Formula	Symmetry	Case	Theory	Remark	Result
MoSeTe on WSSe	-	-	r²SCAN+rVV10	-	binding energy 17.6 meV/Å²; spacing 3.78 Å; interface dipole -0.0389 eV
SrCaTeSe	R3m, rhombohedral	point defect N_Se, optimal growth conditions for forming the defect	r²SCAN+rVV10 with HSE06 band edges	further charges may be stable	formation energy with Fermi level in mid gap 1.74 eV
SrCuScTeSe2	Cmcm, orthorhombic	-	r²SCAN+rVV10	-	mean Bader basin volume (Sr) 19.5 Å³; mean Bader basin volume (Cu) 14.3 Å³; mean Bader basin volume (Sc) 11.2 Å³; mean Bader basin volume (Te) 36.5 Å³; mean Bader basin volume (Se) 33.2 Å³
LaPt4Cu	P-6m2, hexagonal	-	r²SCAN	-	states at the Fermi level per eV per atom of its element (La 5d) 0.31; states at the Fermi level per eV per atom of its element (La 4f) 0.047; states at the Fermi level per eV per atom of its element (Pt 5d) 0.93; states at the Fermi level per eV per atom of its element (Cu 3d) 0.30
HfFe3P2	C2/m, monoclinic	-	r²SCAN	-	states at the Fermi level 0.37 per eV per atom
MoAsO4	P21/c, monoclinic	gap: HSE06, wavelength: 490, thickness: 500	r²SCAN+U with independent particles and HSE06's gap, at long wavelengths	-	long-wave refractive index by independent particles 2.21; long-wave birefringence by independent particles 0.121
PbH3Cl	Cmc21, orthorhombic	-	HSE06+BSE	-	binding energy of the lowest direct exciton 0.558 eV; energy of the lowest bright exciton 4.487 eV; refractive index at 589 nm with excitons 2.047
C15H15BrO3	P21, monoclinic	-	r²SCAN+rVV10	-	electrons per atom (filled shells, Br 4p) 5.0; band centre from the valence band top (filled shells, Br 4p) -2.16 eV
BeO	P63mc	F migration by the interstitial mechanism, wurtzite, charge -1	r²SCAN	-	migration barrier (within the (0 0 1) plane) 0.53 eV; upper bound on the migration barrier (in all three dimensions) 1.15 eV
Ba4Pt	Pm-3m, cubic	-	r²SCAN	-	states at the Fermi level per eV per atom of its element (Ba 5d) 0.85; states at the Fermi level per eV per atom of its element (Pt 5d) 0.044
CaAg2Bi2	Cmcm, orthorhombic	-	r²SCAN+rVV10	-	interband ε2 (0.5 eV) 87; interband ε2 (0.75 eV) 52; interband ε2 (1 eV) 33; interband ε2 (1.25 eV) 19; interband ε2 (1.5 eV) 12; interband ε2 (2 eV) 8.0
CaReO4Cl·2H2O	Cmcm, orthorhombic	-	r²SCAN	-	mean Bader basin volume (Ca) 12.0 Å³; mean Bader basin volume (Re) 11.6 Å³; mean Bader basin volume (O) 16.9 Å³; mean Bader basin volume (H) 2.0 Å³; mean Bader basin volume (Cl) 33.2 Å³